DFT results

With DFT (r2SCAN), we obtain for Rb2BeSiO4 (Fddd) a mean atoms-in-molecules (AIM) basin volume for Rb of 25.7 Å³, a mean atoms-in-molecules (AIM) basin volume for Be of 1.4 Å³, a mean atoms-in-molecules (AIM) basin volume for Si of 2.9 Å³ and a mean atoms-in-molecules (AIM) basin volume for O of 18.2 Å³.